DFT results

1. La6Ga5Al in Immm: DFT-r2SCAN unit cell volume (24 atoms) 648.2 Å³
2. HgAg$_{3}$Pd$_{4}$ in P4/mmm, no. 123: DFT-r2SCAN unit cell volume 131.5 Å³, number of formula units Z 1